DFT results

formula	space group	theory	result
Pt<sub>2</sub>YCa	#38	r2SCAN	volume per atom 22.4 Å3/atom
TaRh	Cmcm	MACE-MPA-0 (machine-learned potential)	lowest ω<sub>opt</sub>(Γ) (< 0 if imaginary) 76.27 1/cm